- PaSe2Cl (space group No. 6): optB86b-vdW unit cell volume (Z = 2) 201.6 Å³, volume per atom 25.20 Å³
- vanadium dioxide fluoride (space group No. 1): r2SCAN cell volume V 193.8 Å³, number of formula units Z 4
- In3NPAs (space group No. 44): r2SCAN conventional cell volume (Z = 2) 272.4 Å³
- CaW15Rh48 (space group Fmm2): r2SCAN cell volume V (Z = 4) 3617 Å³, volume per atom 14.13 Å³
- BiCrS2Br2 (space group No. 25): rev-vdW-DF2 conventional cell volume 160.3 Å³, number of formula units Z 1
- HAsTe3 (space group R-3): PET-OMat-S (machine-learned potential) unit-cell volume (hexagonal axes, Z = 6) 715.8 Å³
- Ti4Co4Ge7 (space group No. 139): r2SCAN cell volume V (Z = 4) 823.8 Å³, volume per atom 13.73 Å³
- La5B2N6 (space group No. 12): r2SCAN+rVV10 cell volume (26 atoms) 401.4 Å³
- Li2CdGeTe4 (space group No. 121): GAM unit cell volume 542.0 Å³, number of formula units Z 2
- KBaGdMo3O12 (space group Cc): r2SCAN+U cell volume V (72 atoms) 1092 Å³
- VNiSi (space group Pnma): r2SCAN unit cell volume 143.7 Å³, number of formula units Z 4
- GaAl2NP2 (space group No. 156): PBEsol volume of the unit cell (Z = 1) 101.2 Å³, volume per atom 16.86 Å³